Calculated properties

CrB-type zirconium monosilicide by r²SCAN -> C11 234 GPa, C12 68.5 GPa, C13 121 GPa, C22 339 GPa, C23 67.7 GPa, C33 263 GPa
Pr-Ru-Al compound Pr5Ru3Al2 [I213] by r²SCAN -> interband contribution to ε2 at 0.5 eV 53, interband contribution to ε2 at 0.75 eV 41, interband contribution to ε2 at 1 eV 28, interband contribution to ε2 at 1.25 eV 26, interband contribution to ε2 at 1.5 eV 30, interband contribution to ε2 at 2 eV 27
zirconium silicide Zr10Si7 [P-31m], (0001) surface, terminated by a half layer of Zr over Zr3Si3 by r²SCAN -> tensile surface stress τ averaged over in-plane directions 1.0 N/m
neptunium plutonium oxide NpPuO5 [C2/c] by r²SCAN -> magnetic moment on the neptunium atom 1.58 μB, magnetic moment on the plutonium atom 2.74 μB
C18H19F2FeN6O3S2 [Cc] by r²SCAN+rVV10 (remark: doubtful: the run may have ended in a false, metastable or unconverged electronic or spin state) -> E_f -0.27 eV per atom
tantalum monoboride (111) (Cmcm) on lanthanum aluminate (10-14) (R-3c) by r²SCAN+rVV10 (remark: this method failed a lab check: work of separation) -> work of separation per unit area 2.33 J m⁻²
Ru2IrPt2Au2 [Pnma] by r²SCAN -> magnetization M 0.00 μB per atom
indium cobalt bismuth antimonide In4Co4BiSb3 [P-43m] by r²SCAN -> cell length a 6.192 angstrom, mass density 8.879 g/cm^3, mean nearest-neighbor separation 2.658 angstrom, smallest first-neighbour distance of bismuth 2.751 angstrom, maximum first-shell bond length around bismuth 3.096 angstrom